With r²SCAN, we obtain for HfBiGdO2 (I4mm, no. 107) a density of 10.69 g/cm3, a formation energy with respect to competing phases of 129 meV atom⁻¹, a cohesive energy of 6.26 eV/atom and a N(E_F) of 0.24 per eV per atom.

With r2SCAN+U, we obtain for Fe4MnZnO8 (F-43m, no. 216) a density of 5.12 g/cm3 and a formation energy with respect to competing phases of 0 meV atom⁻¹. Experimentally, Mn0.5Zn0.5Fe2O4 (alloy, spinel, Fd-3m) has a density of 5240.5 kg/m³, or 5.2405 g/cm³ (powder, nanostructure, X-ray density, nanocrystalline, nominal composition, secondary Fe2O3 phase present, X-ray diffraction).

Calculations on Sn9Rb4 (I4mm, no. 107) with r²SCAN yield a density of 4.28 g/cm3, a formation energy with respect to competing phases of -10 meV atom⁻¹ and a cohesive energy of 2.75 eV/atom.

With r²SCAN, we obtain for Ti2N2S (P-3m1, no. 164) a density of 4.28 g/cm3 and a cohesive energy of 5.97 eV/atom.

With r²SCAN, we obtain for CdAuBa (P63/mmc, no. 194) a density of 8.10 g/cm3, a formation energy with respect to competing phases of 8 meV atom⁻¹, a cohesive energy of 2.79 eV/atom and a N(E_F) of 0.70 per eV per atom.

With r²SCAN, we obtain for Rh2MgPu (Fm-3m, no. 225) a density of 11.09 g/cm3, a formation energy with respect to competing phases of 32 meV atom⁻¹, a cohesive energy of 4.54 eV/atom and a N(E_F) of 0.68 per eV per atom.

With GGA-PBE, we obtain for L12 FePt3 (Pm-3m) (remark: not the ground state) a density of 17.84 g/cm3, an average nearest-neighbor distance ⟨d_NN⟩ of 2.763 Å, a unit-cell parameter a of 3.908 Å and a mean Fe-site bond distance (CN = 12) of 2.763 Å. In experiments on it, the density is 18.41 g/cm³ (isoferroplatinum, calculated from X-ray cell) and a = 3.871 Å (L1_2).

With r2SCAN+rVV10, we obtain for Sn3GaAu4Sb (R3m, no. 160) a density of 11.07 g/cm3, a cohesive energy of 3.58 eV/atom and a N(E_F) of 0.379 per eV per atom.

With r²SCAN, we obtain for VNbScB6 (P-6m2, no. 187) a density of 5.22 g/cm3, a cohesive energy of 6.66 eV/atom and a N(E_F) of 0.22 per eV per atom.

Calculations on In9Rh2 (P21/c, no. 14) with r²SCAN yield a density of 8.53 g/cm3, a cohesive energy of 3.24 eV/atom and a N(E_F) of 0.30 per eV per atom.

Calculations on AlGaNa2C2 (P-4m2, no. 115) with r²SCAN yield a density of 3.43 g/cm3, a formation energy with respect to competing phases of 409 meV atom⁻¹ and a cohesive energy of 3.68 eV/atom.

With r²SCAN, we obtain for Rh4CoFe3 (Im-3m, no. 229) a density of 9.95 g/cm3, a formation energy with respect to competing phases of 0 meV atom⁻¹, a cohesive energy of 5.24 eV/atom and a N(E_F) of 0.54 per eV per atom.

With r²SCAN, we obtain for Ni4Cu3O7 (R3, no. 146) a density of 6.96 g/cm3, a formation energy with respect to competing phases of 89 meV atom⁻¹ and a cohesive energy of 4.49 eV/atom.

With r²SCAN, we obtain for RhLi4H5 (I4/mmm, no. 139) a density of 2.73 g/cm3, a formation energy with respect to competing phases of 75 meV atom⁻¹, a cohesive energy of 2.74 eV/atom and a N(E_F) of 0.14 per eV per atom. In experiments on RhLi4H5 (orthorhombic, Cmcm), the density is 2.895 g/cm³ (single crystal, X-ray density from unit cell, single-crystal X-ray diffraction).

Calculations on Ru4Co2Ta3B6 (P1, no. 1) with r²SCAN yield a density of 11.79 g/cm3, a formation energy with respect to competing phases of 19 meV atom⁻¹, a cohesive energy of 6.89 eV/atom and a N(E_F) of 0.48 per eV per atom.

Calculations on Ga3Pt2 (P-3m1, no. 164) with r²SCAN yield a density of 12.17 g/cm3, a formation energy with respect to competing phases of 20 meV atom⁻¹, a cohesive energy of 4.62 eV/atom and a N(E_F) of 0.25 per eV per atom.

With GGA-PBE, we obtain for BePt2LaSi (P4/nmm, no. 129) a density of 10.69 g/cm3, a formation energy with respect to competing phases of 50 meV atom⁻¹, a cohesive energy of 5.65 eV/atom and a N(E_F) of 0.68 per eV per atom.

With GGA-PBEsol, we obtain for Rh7Ti (Fm-3m, no. 225) a density of 11.72 g/cm3 and a N(E_F) of 0.81 per eV per atom.

With r2SCAN+rVV10, we obtain for VIrO4 (I41md, no. 109) a density of 8.33 g/cm3, a formation energy with respect to competing phases of 25 meV atom⁻¹ and a cohesive energy of 5.80 eV/atom.

Calculations on TaLaN3 (Pmmm, no. 47) with r²SCAN yield a density of 8.85 g/cm3, a formation energy with respect to competing phases of 223 meV atom⁻¹, a cohesive energy of 6.46 eV/atom and a N(E_F) of 0.11 per eV per atom.

With r²SCAN, we obtain for BeAuSc (P-62m, no. 189) a density of 8.52 g/cm3, a formation energy with respect to competing phases of 115 meV atom⁻¹, a cohesive energy of 4.23 eV/atom and a N(E_F) of 0.60 per eV per atom.

Calculations on MnPd3O4 (Cmmm) with r2SCAN+U yield a density of 7.17 g/cm3.

With r²SCAN, we obtain for InPtEu (Pnma, no. 62) a density of 10.95 g/cm3, a formation energy with respect to competing phases of -38 meV atom⁻¹, a cohesive energy of 4.38 eV/atom and a N(E_F) of 0.81 per eV per atom.

Calculations on FeMgCsSe3 (Cmcm, no. 63) with r2SCAN+rVV10 yield a density of 4.48 g/cm3 and a cohesive energy of 3.69 eV/atom.